Q: What does r2SCAN meta-GGA give for hexagonal SnRhTh (P-62m, no. 189)?
A: The superconducting Tc (mu* = 0.10) is 0.00 K and the superconducting Tc (mu* = 0.16) is 0.00 K.